Computed values

Calculations on Zr2Ti2BiSb in I4mm with HSE12s yield a unit cell volume (Z = 2) of 250.3 Å³.

Calculations on ordered Cd$_{2}$NBr$_{0.5}$I$_{0.5}$ in No. 166 with HSE06 yield a unit cell volume (hexagonal axes, 24 atoms) of 470.5 Å³.

With GGA-PBE, we obtain for K$_{2}$AgNbS$_{4}$ in No. 70 a unit cell volume of 1856 Å³ and a number of atoms in the cell of 64.

With GGA-PBEsol, we obtain for V6IrCo in Pm-3 a unit cell volume of 101.6 Å³, a number of atoms in the cell of 8 and a volume per atom of 12.70 Å³.

Calculations on Zr$_{5}$Zn in No. 123 with GGA-PBEsol yield a unit cell volume of 125.2 Å³ and a number of atoms in the cell of 6.

Calculations on KMnW$_{2}$O$_{8}$ in No. 2 with PBE+U yield a unit cell volume (12 atoms) of 216.1 Å³.

Calculations on CaSc$_{2}$In$_{3}$ in No. 10 with PET-OMAD-S (machine-learned potential) yield a unit cell volume of 141.0 Å³, a number of formula units Z of 1 and a volume per atom of 23.50 Å³.

Calculations on tetragonal WSi2 in I4/mmm with GGA-PBE yield a unit cell volume of 82.26 Å³, a number of atoms in the cell of 6 and a volume per atom of 13.71 Å³.